DFT results

compound & symmetry & theory & remark & net moment [μB/formula unit] \\
\hline
CrNi$_{6}$Si & P4/mmm, No. 123 & MS0 & other calculations of this phase find no net moment & 4.35 \\